Compound  Space group  Method  Result
HfOsIrAl  No. 216  r²SCAN  unit cell volume (16 atoms) 245.5 Å³; volume per atom 15.34 Å³
TiSnS₄  No. 74  LDA  volume of the conventional unit cell (Z = 4) 488.5 Å³